DFT results

compound; symmetry; system; theory; remark; result
Ti5Mn4Fe; P4/mmm; -; DFT-PBEsol; -; "electronic density of states near the Fermi level (within about 0.4 eV) 1.026 states/eV per atom; spin polarisation near the Fermi level -32.13 %; max. atomic spin moment ms 0.858 μB"
monoclinic PdAg3F7; Cm; -; DFT (r2SCAN); -; "ω_max 578 1/cm; maximum ωLO(Γ) 578 1/cm; centroid of the phonon DOS 220 1/cm; equivalent Debye temperature for the first phonon frequency moment 422 K; largest gap in the vibrational density of states (VDOS) 98 1/cm; energy of zero-point lattice vibrations 40.9 meV per atom"
rhombohedral Na6SrF8; R-3; on the lattice of SrAg6F8; DFT (LDA); -; calculated band gap 5.0 eV
tetragonal ZnLi2Sc3; P4/mmm; -; DFT-PBEsol; -; "second-order elastic constant C33 55.83 GPa; second-order elastic constant C44 34.08 GPa; VRH Poisson's ratio 0.273; isotropic aggregate VP 5.124 km/s; vt (polycrystal) 2.861 km/s; Debye temperature derived from elastic moduli 351.6 K"
orthorhombic CoTiSi; Pnma; dilute limit of Fe doping; DFT (r2SCAN); it replaces Co; "enthalpy of solution at saturation 0.26 eV; volume change 0.3 Å³ per solute atom; magnetic moment m of the solute -1.1 μB"
InTi2N MAX phase; -; -; RPA@r2SCAN; -; ΔHf -1.1 eV per atom
monoclinic MnZnAg2O4; P2/c; -; r2SCAN+U; -; ΔHf -1.3 eV per atom
cubic BiGa8As7; F-43m; -; DFT (r2SCAN); -; "single-axis rms displacement u_rms (Ga, 0 K) 0.044 angstrom; single-axis rms displacement u_rms (Bi, 0 K) 0.034 angstrom; single-axis rms displacement u_rms (As, 0 K) 0.041 angstrom"
tetragonal BiZnSrH; P4/nmm; -; hybrid DFT (HSE06); -; "HSE06 maximum zone-center phonon frequency without the non-analytical term correction 811 1/cm; HSE06 integrated intensity of the strongest infrared band 3998 km/mol per formula unit; ΣI_IR/V (all modes, HSE06) 86.14 km/mol per Å³; HSE06 intensity of the strongest IR band as a share of the total IR intensity 51 %"
Pt0.857Mo0.143S2; P-3m1; random alloy; hybrid DFT (HSE06); -; calculated band gap 1.0 eV
rhombohedral Al3Co14Pr2; R-3m; -; DFT (r2SCAN); -; "closest Co–Co contact distance 2.23 angstrom; minimum cobalt–aluminum bond distance d_min 2.43 angstrom; minimum praseodymium–cobalt bond distance d_min 3.03 angstrom"
monoclinic ZnMg12Ca16; Cm; -; DFT (r2SCAN); -; ρ × λ (worst axis) 34.4 ×10⁻¹⁶ Ω m²
Sr2Pd4GaGe3; P-4m2; -; DFT (r2SCAN); -; "real part ε1 of the complex permittivity for 633 nm light -13; imaginary part of the dielectric function at 633 nm 11"
hexagonal BiSc4P3; P6_3/mmc; -; DFT (r2SCAN); -; occupied P 3p band center relative to the Fermi level -3.05 eV
orthorhombic IrCoTa; Pmma; -; DFT (r2SCAN); -; average volume per atom 14 A^3/atom
CoAsO4; I41md; -; r2SCAN+U; -; E_nonpolar − E_polar 552 meV per atom
CsF(110) [Fm-3m] with an InNbO4(110) [P2/c] overlayer; -; -; r2SCAN+rVV10; -; "work of separation per unit area 0.69 J m⁻²; minimum interfacial distance 2.07 angstrom; interface dipole barrier 2.32 eV"
rhombohedral Mg2TeSe; R3m; at 300 K; r2SCAN+rVV10; -; "lattice thermal conductivity along the a axis 13 W m⁻¹ K⁻¹; κph ∥ b 13 W m⁻¹ K⁻¹; κL along c 10 W m⁻¹ K⁻¹"
orthorhombic Ta10CoBa4O30; Imm2; -; r2SCAN+U; -; "me* along a 0.38 mₑ; electron mass parallel to the b-axis 0.46 mₑ"
orthorhombic ZrZnBa2S5; Cmc2_1; -; HSE06 with spin–orbit coupling; -; "intrinsic Seebeck coefficient along the a axis at 900 K -809 uV/K; intrinsic Sbb(900 K) 787 uV/K"
rhombohedral Tm3PmLi4Se8; R-3m; -; r2SCAN shifted to the HSE06 gap; -; "long-wavelength refractive index 2.47; ε∞ 6.12; real part of the complex refractive index at 589 nm 2.65; birefringence in the long-wavelength limit 0.112; birefringence at 589 nm 0.155; threshold energy for direct absorption of 1 per micrometer 3.41 eV"
monoclinic MoO9HS2; P2_1/c; -; r2SCAN+U+rVV10 shifted to the HSE06 gap; -; "refractive index along the c axis at 589 nm 1.83; RI at 589 nm (along b) 1.86; real part of the refractive index for E ∥ a at 589 nm 1.92"
two-layer pseudowollastonite (CaSiO3); -; -; DFT (r2SCAN); -; "RMS atomic displacement (Ca, a axis, 298 K) 0.093 angstrom; u_rms(Ca) along b at 298 K 0.099 angstrom; rms thermal displacement of Ca atoms parallel to c at 298 K 0.085 angstrom; RMS atomic displacement (Si, a axis, 298 K) 0.074 angstrom; u_rms(Si) along b at 298 K 0.074 angstrom; rms thermal displacement of Si atoms parallel to c at 298 K 0.068 angstrom"
tetragonal Ta2PbK2O7; I4/mmm; -; DFT-PBEsol; -; Debye temperature derived from elastic moduli 383.9 K
monoclinic ZrHfCa2P4; P2/m; -; DFT (r2SCAN); -; average volume per atom 21 A^3/atom
Fe2NiIr; Pmmm; -; DFT (r2SCAN); -; "real part ε1 of the complex permittivity for 633 nm light 3.4; imaginary part of the dielectric function at 633 nm 47"
monoclinic Sn4In4Mg3; C2/m; -; DFT (r2SCAN); -; 46 component of the elastic stiffness tensor in Voigt notation 1.0 GPa
orthorhombic InAgSr3; Cmcm; -; DFT (r2SCAN); -; "reflectance trough wavelength 520 nm; R at the reflectance dip 41 %"
CaV2O6; C2/m; -; evGW0@r2SCAN; -; calculated minimum direct band gap 5.811 eV
tetragonal HgPdCs2Br6; I4/mmm; -3% uniaxial strain along [100]; hybrid DFT (HSE06); -; "length of lattice vector c 11.47 angstrom; theoretical density 4.814 g/cc; average nearest-neighbor distance 2.745 angstrom; shortest Br–neighbor distance in the first coordination shell 2.449 angstrom; maximum first-shell Br–neighbour separation r_max 2.463 angstrom; ⟨ε⊥⟩ 1.013 %"
CaIr0.5Pt0.5O3; Cmcm; random alloy; hybrid DFT (HSE06); -; calculated band gap 1.7 eV
monoclinic PdBa3P; P2_1/c; -; r2SCAN+rVV10; -; "number of 5p electrons per barium atom in filled states 6.0; occupied Ba 5p band center relative to the Fermi level -14.10 eV; number of 4d electrons per palladium atom in filled states 9.7; occupied Pd 4d band center relative to the Fermi level -2.72 eV; number of 3p electrons per phosphorus atom in filled states 4.9; occupied P 3p band center relative to the Fermi level -1.93 eV"